| Compound | Symmetry | Method | Absorption cross section per unit volume of a small sphere in water from 400 to 700 nm [μm²/μm³] | Absorption cross section per unit volume of a small sphere in water from 700 to 1350 nm [μm²/μm³] |
|---|---|---|---|---|
| Fe2Pd | Fd-3m | r2SCAN | 11 | 5.9 |
| orthorhombic Ti2AgN | Cmcm, #63 | r2SCAN | 18 | 4.7 |
| orthorhombic RhGa2 | Cmcm, #63 | r2SCAN | 12 | 5.7 |
| orthorhombic PdPt2As | Cmcm, #63 | r2SCAN | 14 | 4.6 |
| hexagonal ScZn3 | P63/mmc, #194 | r2SCAN | 20 | 4.3 |
| YMg3Pt12 | P4/mmm | r2SCAN | 12 | 4.9 |
| rhombohedral La5Y3Se8 | R-3m, #166 | r²SCAN+rVV10 | 43 | 13 |
| orthorhombic Nb3AlC | Cmcm, #63 | r2SCAN | 13 | 4.6 |
| tetragonal Pd4Pt5Cu | P4/mmm, #123 | r2SCAN | 13 | 2.3 |
| orthorhombic Sc2Au8Al | Immm, #71 | r2SCAN | 18 | 4.9 |
| Ca2Zn3Al5 | Ibam | r2SCAN | 11 | 5.4 |
| orthorhombic Pd6Au5Al | Immm, #71 | r2SCAN | 20 | 4.6 |
| MgGa | C2/m | r2SCAN | 7.0 | 1.6 |
| trigonal ZrNbGeC | P-3m1, #164 | r2SCAN | 13 | 6.0 |
| monoclinic CuAu | C2/m, #12 | r2SCAN | 28 | 1.9 |
| trigonal Ba2PtIn6 | P-3m1, #164 | r2SCAN | 19 | 4.5 |
| Heusler MgPd2Sb | - | r2SCAN | 15 | 11 |
| Sc5HfPt6 | Immm | r2SCAN | 31 | 5.9 |
| monoclinic Ba3Sn2Sb4 | C2/m, #12 | r²SCAN+rVV10 | 12 | 4.2 |
| tetragonal Y5PtCu4 | P4/mmm, #123 | r2SCAN | 30 | 6.2 |
| Ca2AcSnN | P4/mmm | r²SCAN+rVV10 | 9.9 | 4.6 |
| Pt4Ga3Al | R3 | r2SCAN | 12 | 3.6 |
| monoclinic SrRhZn3 | C2/m, #12 | r2SCAN | 28 | 5.8 |
| hexagonal Mg3Pt2AuGa3 | P-62m, #189 | r2SCAN | 22 | 2.9 |
| rhombohedral Y3Rh4In | R-3m, #166 | r2SCAN | 21 | 6.5 |
| tetragonal ScAlGe2 | I4/mmm, #139 | r2SCAN | 9.2 | 3.9 |
| orthorhombic Sc2InTe4 | Cmcm, #63 | r²SCAN+rVV10 | 11 | 3.1 |
| monoclinic Ba2GeSbAs | P21/m, #11 | r²SCAN+rVV10 | 11 | 5.1 |
| orthorhombic NbW2B4 | Immm, #71 | r2SCAN | 15 | 2.9 |
| orthorhombic MgAl | Cmcm, #63 | r2SCAN | 5.7 | 1.7 |
| orthorhombic Y3RhIr2ZnSn2 | Amm2, #38 | r2SCAN | 15 | 6.2 |
| rhombohedral CaY2Au4Zn | R-3m, #166 | r2SCAN | 27 | 4.8 |